{"compound": "Y4O", "space_group": "Pm-3m", "method": "DFT (PBEsol)", "Drude plasma energy (mean over directions) [eV]": 3.780, "resistivity times mean free path, ρλ (mean over directions) [10⁻¹⁶ Ω m²]": 11.28}
{"compound": "NaIr2", "space_group": "Fd-3m", "method": "DFT (PBEsol)", "Drude plasma energy (mean over directions) [eV]": 3.913, "resistivity times mean free path, ρλ (mean over directions) [10⁻¹⁶ Ω m²]": 11.22, "Poisson's ratio (Hill average)": 0.418}